Computed values

crystal  functional  remark  vibrational entropy S_vib at room temperature [k_B per atom]  ZPE [meV/atom]
glassy Si₀.₈₁Al₀.₁₉O₀.₈N₀.₇₄  r2SCAN+rVV10  a learned potential made the glass  1.38  106
amorphous In95Sn5 oxide  r2SCAN+rVV10  a learned potential made the glass  2.71  60.0
amorphous Si64B18H13C5 at 2.414 g/cm³  r2SCAN+rVV10  a learned potential made the glass  1.92  95.2
glassy HfO₂–SiO₂–MgO (57 mol% HfO₂, 24 mol% SiO₂, 19 mol% MgO)  r2SCAN+rVV10  a learned potential made the glass  2.19  77.3
glassy Ge₁₈Si₃₀Te₃₆Se₁₆ (at.%)  r2SCAN+rVV10  a learned potential made the glass  4.55  33.4
amorphous Co66Si20B14  r2SCAN meta-GGA  a learned potential made the glass  2.86  50.7
glassy HfO₂-ZrO₂ (molar ratio 63:37)  r2SCAN+rVV10  a learned potential made the glass  2.37  67.7
glassy Si₀.₉H₀.₁ (2.199 g/cm3)  r2SCAN+rVV10  a learned potential made the glass  2.35  72.4
glassy HfO₂–Al₂O₃–Ta₂O₅ (66.7 mol% HfO₂, 24.7 mol% Al₂O₃, 8.7 mol% Ta₂O₅)  r2SCAN+rVV10  a learned potential made the glass  2.16  75.7
amorphous As31Se69  r2SCAN+rVV10  a learned potential made the glass  5.14  25.6
glassy Ag₂₅Ge₉Sb₁₄Te₅₂ (at.%)  r2SCAN+rVV10  a learned potential made the glass  6.00  17.4
glassy Si₀.₅₁Ca₀.₄₉O₀.₉₉N₀.₃₅  r2SCAN+rVV10  a learned potential made the glass  2.00  85.9
glassy HfO₂–Al₂O₃–ZrO₂ (60.6 mol% HfO₂, 14.3 mol% Al₂O₃, 25.1 mol% ZrO₂)  r2SCAN+rVV10  a learned potential made the glass  2.21  72.7
glassy SiO₂–CaO–B₂O₃ (44.3 mol% SiO₂, 42 mol% CaO, 13.6 mol% B₂O₃)  r2SCAN+rVV10  a learned potential made the glass  1.94  96.1
glassy SnO₂–ZnO–In₂O₃–GeO₂ (33.7 mol% SnO₂, 33.7 mol% ZnO, 16.3 mol% In₂O₃, 16.3 mol% GeO₂)  r2SCAN+rVV10  a learned potential made the glass  2.57  65.3
glassy La₀.₅₄Hf₀.₂₄Al₀.₂₂O₀.₆₈N₀.₆₃  r2SCAN+rVV10  a learned potential made the glass  2.78  61.3
glassy Ni₈₅N₁₅ (at.%)  r2SCAN meta-GGA  a learned potential made the glass; some cells are partly ordered  3.37  44.7
glassy SiO₀.₅₁N₀.₉₉  r2SCAN+rVV10  a learned potential made the glass  1.27  110
glassy Ga₅Ge₁₀Se₈₅ (at.%)  r2SCAN+rVV10  a learned potential made the glass  5.12  26.0
amorphous Zr70Si30 oxide  r2SCAN+rVV10  a learned potential made the glass  2.09  79.0
glassy Ge₂₂Se₇₈ (at.%)  r2SCAN+rVV10  a learned potential made the glass  4.94  27.7
glassy Si₁₃Sb₂₀Te₃₅Se₃₂ (at.%)  r2SCAN+rVV10  a learned potential made the glass  5.30  25.8
amorphous Ge35As31Te34  r2SCAN+rVV10  a learned potential made the glass  5.06  24.4
amorphous Hf54Al23Sr23 oxynitride with 50% N  r2SCAN+rVV10  a learned potential made the glass  2.50  68.7